zinc-blende BePo [F-43m] by r2SCAN => unit cell volume 202.2 Å³, number of atoms in the cell 8
antifluorite Na2S [Fm-3m] by PBE => unit cell volume 286.6 Å³, number of formula units Z 4, volume per atom 23.88 Å³
NiCuS4 [P21/c] by r2SCAN => unit cell volume 187.7 Å³, number of formula units Z 2
TiGdNaO4 [Pbcm] by r2SCAN+U+rVV10 => unit cell volume (Z = 4) 351.1 Å³
Sn5Ti6 [P63/mmc] by LDA => unit cell volume (Z = 2) 400.2 Å³
TaCsAsPO8 [Cm] by SevenNet-l3i5 (machine-learned potential) => unit cell volume 438.7 Å³, number of formula units Z 2
ordered InSb0.25P0.75 [P-43m] by PET-MAD-S 1.6 (machine-learned potential) => unit cell volume 222.7 Å³, number of atoms in the cell 8
Sn2GeSe2S [Cm] by PET-MAD-S 1.6 (machine-learned potential) (remark: doubtful: it relaxed to a cell whose proportions differ from the given one's by over 8%) => unit cell volume 627.5 Å³, number of formula units Z 4
wurtzite AlN [P63mc] by PET-OMAD-S (machine-learned potential) => unit cell volume (Z = 2) 41.86 Å³, volume per atom 10.47 Å³
RaAg2Hg2S4 [P4/nbm] by r2SCAN+rVV10 => unit cell volume (18 atoms) 514.4 Å³
beta-NaFeO2-type GaLiS2 by MS2 => unit cell volume 318.9 Å³, number of formula units Z 4, volume per atom 19.93 Å³
BaGeMoO6 [P312] by PET-MAD-S 1.6 (machine-learned potential) => unit cell volume (Z = 1) 130.3 Å³, volume per atom 14.48 Å³
FeSi2 [P6/mmm] by LDA => unit cell volume 37.12 Å³, number of atoms in the cell 3
AgPt2Y [I4/mmm] by PBEsol => unit cell volume (8 atoms) 140.8 Å³
Al2RuTi [P-6m2] by r2SCAN => unit cell volume (Z = 1) 60.66 Å³
ZrP2S6 [P42/m] by PBE => unit cell volume (Z = 2) 455.2 Å³
CrFeO3 [R32] by PBE => unit cell volume (hexagonal axes, Z = 6) 297.5 Å³, volume per atom 9.917 Å³
PaTh4Bi3O15 [R3m] by r2SCAN => unit cell volume (hexagonal axes) 1042 Å³, number of formula units Z 3
CaCu5-type Ni5La by BEEF-vdW => unit cell volume 87.88 Å³, number of atoms in the cell 6, volume per atom 14.65 Å³
Al2NiPtCo2 [P-4m2] by PBEsol => unit cell volume 83.25 Å³, number of atoms in the cell 6
MoCrGaTe4 [P3] by r2SCAN+rVV10 => unit cell volume (Z = 10) 1887 Å³
SrTe3 [P4/mbm] by HSE06 (remark: doubtful: the cell's symmetry or starting geometry may have kept it from a lower structure) => unit cell volume (8 atoms) 259.7 Å³, volume per atom 32.46 Å³
Pb12Ca3Sr [Im-3m] by PBE => unit cell volume 992.3 Å³, number of formula units Z 2, volume per atom 31.01 Å³
MnAgO4 [P21/c] by PBEsol => unit cell volume 321.9 Å³, number of formula units Z 4, volume per atom 13.41 Å³
VGa2CoTe6 [R-3m] by r2SCAN+rVV10 => unit cell volume (hexagonal axes, Z = 6) 1624 Å³
AlK3F6 [R-3] by PBEsol => unit cell volume (hexagonal axes) 465.4 Å³, number of formula units Z 3
GaZn2CaSi [I-4m2] by r2SCAN => unit cell volume (Z = 2) 182.1 Å³
CrOF [Pmn21] by r2SCAN+U => unit cell volume 63.06 Å³, number of atoms in the cell 6
ZnSc2Zr3 [P4/mmm] by BEEF-vdW => unit cell volume 131.9 Å³, number of formula units Z 1
Fe2ScGeC [Cmcm] by r2SCAN => unit cell volume 261.2 Å³, number of atoms in the cell 20
Bi15Te22 [Cm] by r2SCAN+rVV10 => unit cell volume 2745 Å³, number of atoms in the cell 74, volume per atom 37.09 Å³
Ag3NbS2Se2 [Cmm2] by r2SCAN => unit cell volume 458.9 Å³, number of atoms in the cell 16, volume per atom 28.68 Å³